Computed values

| compound | space group | system | theory | remark | result |
|---|---|---|---|---|---|
| Zn2Ga3 | #12 | - | DFT (r2SCAN) | - | interband ε2 (3 eV) 7.2; interband ε2 (5 eV) 1.3 |
| Ca3Si2P4 | #14 | - | r2SCAN with spin–orbit coupling | The undoped crystal's own electrons and holes change the coefficient by 10 μV/K or more up to 10¹⁸ per cm³ at 900 K, and the second set's often at heavier doping and lower temperature too. Those values hang on the gap, and on giving electrons and holes the same relaxation time. r2SCAN usually makes a gap too narrow. HSE06 gives these bands a gap of 1.52 eV | undoped conductivity over relaxation time (best conducting, 600 K) 0.00014 ×10¹⁸ per Ω m s; undoped conductivity over relaxation time (best conducting, 900 K) 0.010 ×10¹⁸ per Ω m s; undoped conductivity over relaxation time (second, 600 K) 9.4e-05 ×10¹⁸ per Ω m s; undoped conductivity over relaxation time (second, 900 K) 0.0069 ×10¹⁸ per Ω m s; undoped conductivity over relaxation time (third, 600 K) 8.4e-05 ×10¹⁸ per Ω m s; undoped conductivity over relaxation time (third, 900 K) 0.0054 ×10¹⁸ per Ω m s |
| MoRhPt | #44 | - | DFT (r2SCAN) | - | shear modulus 149 GPa; Young's modulus 382 GPa; Poisson ratio 0.28; density 14.9 g/cm³; hydrostatic bulk modulus 292 GPa; universal anisotropy index 0.63 |
| CaMg6Zn6 | P6/mmm | - | DFT (r2SCAN) | - | electrons outside the atoms per formula unit 0.24 |
| VF4 | C2/m | - | r2SCAN+U+rVV10 | - | field gradient Vzz (V) -4.41 ×10²¹ V/m²; field gradient's asymmetry (V) 0.72; quadrupole coupling size (V) 5.54 MHz; highest NQR line (V) 1.12 MHz |
| Ba2SrAs2 | P-3m1 | - | r2SCAN+rVV10 | - | energy above hull 62 meV/atom; cohesive energy 3.80 eV/atom; density 4.73 g/cm³ |
| YSeO3F | #11 | +1.5% uniaxial strain along [100], other dimensions held | G0W0+BSE | - | binding energy of the lowest direct exciton 1.628 eV; energy of the lowest bright exciton 5.192 eV; refractive index at 589 nm with excitons 1.749 |
| CdAlSbTe | #31 | temperature: 300 | DFT (r2SCAN) | - | lattice thermal conductivity in its best direction at 300 K by the Boltzmann equation in r2SCAN 6.94 W/(m K); mean lattice thermal conductivity with one isotope of each element at 300 K by the Boltzmann equation in r2SCAN 5.66 W/(m K); share of the heat-carrying phonons' scattering that is by four-phonon collisions at 300 K by the Boltzmann equation in r2SCAN 15.8 %; free path beyond which half of the heat is carried at 300 K by the Boltzmann equation in r2SCAN 174.5 nm; lattice thermal conductivity along a at 300 K by the Boltzmann equation in r2SCAN 6.94 W/(m K); lattice thermal conductivity along b at 300 K by the Boltzmann equation in r2SCAN 4.40 W/(m K) |